Calculated properties

When SrCaFe2As2F2 (P4mm) is calculated with r2SCAN meta-GGA, the maximum sphere-projected spin moment is 2.90 μ_B and the E(best non-AM order) − E(best AM order) is -230 meV per magnetic atom. When NpCu2Sr2Se5 (C2/m, no. 12) is calculated with r2SCAN+rVV10, the maximum sphere-projected spin moment is 3.14 μ_B. We ran r2SCAN+rVV10 on Co2TeSeBr2 (Pmm2) and found that its maximum sphere-projected spin moment is 0.57 μ_B. We ran r2SCAN meta-GGA on AlPt5Fe2 (Pbam, no. 55) and found that its maximum sphere-projected spin moment is 3.46 μ_B and its E(best non-AM order) − E(best AM order) is -36 meV per magnetic atom.